Crystal & Symmetry & Case & Method & Remark & Result \\
\hline
CdZrF6 & Fm-3m & at 16 GPa & HISS & - & calculated electronic band gap 9.0 eV \\
Fm3̄m Al(100)/P2₁/c HfO₂(111) stack & - & - & r2SCAN+rVV10 & this method failed a lab check: work of separation & work of separation W_sep 0.996 J/m^2 \\
C₂₄H₂₀BCs & I4̄2m & - & r2SCAN+rVV10 & - & average self-force constant of Cs 51 N/m; average self-force constant of B 479 N/m; average self-force constant of C 758 N/m; average self-force constant of H 225 N/m \\
Ce2HfO6 & P-3m1 & - & LDA & - & calculated minimum vertical band gap 1.746 eV \\
Al₄P₃As & P3m1 & - & r2SCAN & - & lowest zone-center optical phonon frequency (negative if imaginary) 73.02 1/cm \\
cadmium lead selenide CdPb₄Se₅ & I4/mmm & - & optPBE-vdW & - & formation enthalpy -0.6 eV per atom \\
CuAg₂AsS₄ & I4̄ & n-type carriers & HSE06+SOC & - & peak thermoelectric power factor per relaxation time at 300 K for a thermopower magnitude of 100 μV/K or more 1.6 ×10¹⁰ W/(m K² s); peak thermoelectric power factor per relaxation time at 600 K for a thermopower magnitude of 100 μV/K or more 16 ×10¹⁰ W/(m K² s) \\
B16Se15S & Cm & - & r2SCAN+D4 & - & compression modulus 49 GPa \\